Calculated properties

Task: estimate the r2SCAN result for CaScRh4 (space group F-43m).
Answer: shear modulus of elasticity 63.3 GPa, Young's modulus E 168 GPa, Poisson's ratio (μ) 0.33, volumetric mass density 8.17 g cm⁻³, bulk modulus (K) 162 GPa and universal anisotropy index (5G_V/GR + KV/KR − 6) 0.28

Q: What does r2SCAN give for SnPdLa₂ (space group Amm2, no. 38)?
A: The shear modulus of elasticity is 21.6 GPa, the Young's modulus E is 57.9 GPa, the Poisson's ratio (μ) is 0.34, the volumetric mass density is 7.11 g cm⁻³, the bulk modulus (K) is 59.3 GPa and the universal anisotropy index (5G_V/GR + KV/KR − 6) is 0.50.